Calculated properties

Within r²SCAN, tetragonal TiNb3Ru4 [P4/mmm, tetragonal] is found to have a plasma frequency of 4.33 eV, a rms Fermi velocity of 4.21 ×10⁵ m/s, a resistivity times mean free path of 12.8 ×10⁻¹⁶ Ω m², a lowest plasma frequency of 3.08 eV, a highest plasma frequency of 4.83 eV and a resistivity times mean free path along best axis of 10.6 ×10⁻¹⁶ Ω m².

CuGa3Al2O8 [Imm2] was studied in r²SCAN, where its lattice constant a equals 5.717 Å, its lattice constant b equals 5.879 Å and its lattice constant c equals 8.181 Å.

NbPd3 on GaN(10-10) was studied in r²SCAN, where its interface energy equals 1.23 J/m².

CsLiZn2P2 [P-3m1] was studied in r²SCAN (remark: doubtful), where its mean electron effective mass equals 0.45 m_e.

Within r²SCAN, orthorhombic RuGa2 [Fddd, orthorhombic] is found to have an energy above hull of 0.0 meV/atom, a cohesive energy of 4.43 eV/atom and a density of 9.51 g/cm³.

Pd8SnTe2 [C2/m] was studied in HSE06, where its theoretical band gap with spin-orbit coupling equals 0.00 eV.

tetragonal In2NBi [P4/nmm, tetragonal] was studied in r²SCAN, where its formation energy equals 0.2 eV/atom.

S vacancy in YSbS3 [P21/m] (site 2e at 0.46 0.25 0.33) was studied in r2SCAN+rVV10 with HSE06 band edges (remark: further charges may be stable), where its transition level above valence band (+2/0) equals 0.74 eV, its transition level below conduction band (+2/0) equals 0.64 eV, its transition level above valence band (0/-2) equals 1.19 eV and its transition level below conduction band (0/-2) equals 0.20 eV.

Fe on the Au site (FeAu) in hexagonal NbAu2 [P6/mmm, hexagonal] (1 in 18) was studied in PBEsol (remark: doubtful), where its net spin moment of the cell equals 1.061 μB.

SrGeOSe2 [P212121] was studied in r²SCAN, where its elastic constant (C44) equals 22.8 GPa, its elastic constant (C55) equals 22.9 GPa and its elastic constant (C66) equals 16.5 GPa.

triclinic BaGa2GeS6 [P1, triclinic] (at 300 K) was studied in r²SCAN, where its frequency below which heat is carried in 100 nm grains (50%) equals 39 cm-1 and its frequency below which heat is carried in 100 nm grains (90%) equals 167 cm-1.

Within r2SCAN+rVV10, orthorhombic Mg3BiSb5 [I212121, orthorhombic] is found to have a lattice thermal conductivity in its best direction at 300 K by the Boltzmann equation in r2SCAN of 2.34 W/(m K).

Within HSE06, monoclinic Cu2HgGeSTe3 (010) [Cm, monoclinic] (4.2 Å film) is found to have a surface electron affinity of 4.3 eV.

Within HSE06+D3(BJ), 1T-HfSe2 [P-3m1, trigonal] (-1.6% uniaxial strain along [11-20]) is found to have a lowest optical phonon at the zone centre (negative if imaginary) of 110.2 cm⁻¹.

orthorhombic Nb8Ge [Fmmm, orthorhombic] was studied in r²SCAN, where its absorption of a small sphere in water (400 to 700 nm) equals 13 μm²/μm³ and its absorption of a small sphere in water (700 to 1350 nm) equals 3.0 μm²/μm³.

Within r²SCAN, monoclinic Cs3YF7 [Cm, monoclinic] is found to have a formation energy of -3.2 eV/atom.

Within r²SCAN, tetragonal Ca4Ga2N [I41/amd, tetragonal] is found to have a bulk modulus of 50 GPa.

orthorhombic Ir6NiRu [Cmmm, orthorhombic] (+2.4% biaxial strain in the (001) plane, other dimensions held) was studied in PBEsol, where its theoretical band gap equals 0.0 eV.

tetragonal YScIn2N4 [P4mm, tetragonal] (-2% biaxial strain in the (001) plane) was studied in r²SCAN, where its volume equals 13 Å³/atom.

Within PBEsol, tetragonal Fe7Sn [I4/mmm, tetragonal] is found to have a net magnetic moment of 2.0 μB/atom.

Within r²SCAN, amorphous In57Ga43 oxide (remark: a learned potential made the glass) is found to have a static dielectric constant of 13.641.

Cu2CoSnS4 [I-42m] was studied in revPBE, where its spin moment of Co equals 2.03 μB.

Within r²SCAN, Zr3TiCu2 [P4mm] is found to have an electrons outside the atoms per formula unit of 0.21.

Within r²SCAN, Sc2Pd3Si2 [Pbam] is found to have an elastic constant (C11) of 200 GPa, an elastic constant (C12) of 106 GPa, an elastic constant (C13) of 108 GPa, an elastic constant (C22) of 266 GPa, an elastic constant (C23) of 96.3 GPa and an elastic constant (C33) of 246 GPa.